Simulation summary

KCu2(SO4)2(OH)2 in C2/m; r2SCAN shifted to the HSE06 gap; calculated onset above band gap 0.00 eV; onset of direct absorption at 10 per μm 2.30 eV; direct absorption at 589 nm 0.00 per μm; efficiency of an ideal solar cell 0.5 μm thick by direct absorption 16.7 %
Rb3YPu2Te6 in C2/m; r2SCAN+rVV10 shifted to the HSE06 gap; calculated onset above band gap 0.32 eV; onset of direct absorption at 10 per μm 3.12 eV; direct absorption at 589 nm 0.081 per μm; efficiency of an ideal solar cell 0.5 μm thick by direct absorption 14.3 %
Cs2Na2NpSe4 in C2/m; r2SCAN+rVV10 shifted to the HSE06 gap; calculated onset above band gap 0.39 eV; onset of direct absorption at 10 per μm 2.88 eV; direct absorption at 589 nm 0.00 per μm; efficiency of an ideal solar cell 0.5 μm thick by direct absorption 11.2 %
CdIn2UCl8 in P2/m; r2SCAN+U shifted to the HSE06 gap; calculated onset above band gap 0.57 eV; onset of direct absorption at 10 per μm 4.15 eV; direct absorption at 589 nm 0.00 per μm; efficiency of an ideal solar cell 0.5 μm thick by direct absorption 8.6 %
BiMgCrO5 in P2_1/c; r2SCAN+U shifted to the HSE06 gap; calculated onset above band gap 0.01 eV; onset of direct absorption at 10 per μm 1.97 eV; direct absorption at 589 nm 16 per μm; efficiency of an ideal solar cell 0.5 μm thick by direct absorption 18.7 %
K2AgSb in Cmcm; r2SCAN+rVV10 shifted to the HSE06 gap; calculated onset above band gap 0.46 eV; onset of direct absorption at 10 per μm 2.36 eV; direct absorption at 589 nm 0.52 per μm; efficiency of an ideal solar cell 0.5 μm thick by direct absorption 15.7 %
CsLiSnSe2 in C2/m; r2SCAN+rVV10 shifted to the HSE06 gap; calculated onset above band gap 0.09 eV; onset of direct absorption at 10 per μm 3.06 eV; direct absorption at 589 nm 1.5 per μm; efficiency of an ideal solar cell 0.5 μm thick by direct absorption 20.9 %
Rb2Cr2GeSe6 in C2/m; r2SCAN+rVV10 shifted to the HSE06 gap; calculated onset above band gap 0.29 eV; onset of direct absorption at 10 per μm 1.80 eV; direct absorption at 589 nm 8.1 per μm; efficiency of an ideal solar cell 0.5 μm thick by direct absorption 23.7 %
Ag3VF8 in C222; r2SCAN shifted to the HSE06 gap; calculated onset above band gap 0.24 eV; onset of direct absorption at 10 per μm 0.45 eV; direct absorption at 589 nm 7.8 per μm; efficiency of an ideal solar cell 0.5 μm thick by direct absorption 0.6 %
BiFeSbO6 in P-3; r2SCAN+U shifted to the HSE06 gap; calculated onset above band gap 0.36 eV; onset of direct absorption at 10 per μm 1.57 eV; direct absorption at 589 nm 15 per μm; efficiency of an ideal solar cell 0.5 μm thick by direct absorption 22.2 %
TlBiMg2O6 in R3; r2SCAN shifted to the HSE06 gap; calculated onset above band gap 0.22 eV; onset of direct absorption at 10 per μm 2.89 eV; direct absorption at 589 nm 0.63 per μm; efficiency of an ideal solar cell 0.5 μm thick by direct absorption 17.0 %
AgCu2VSe4 in P-42m; r2SCAN shifted to the HSE06 gap; calculated onset above band gap 0.47 eV; onset of direct absorption at 10 per μm 2.26 eV; direct absorption at 589 nm 1.4 per μm; efficiency of an ideal solar cell 0.5 μm thick by direct absorption 15.5 %